Formula	Space group	Case	Functional	Result
Cs2U2O7	C2/m	+1.5% biaxial strain in the (001) plane	r²SCAN	longest distance from O to its first shell of neighbours 2.345 Å; strain normal to the (001) plane -1.462 %
α-V₂O₅	-	-1.5% biaxial strain in the (100) plane	r²SCAN	longest distance from O to its first shell of neighbours 1.999 Å; strain normal to the (100) plane 0.910 %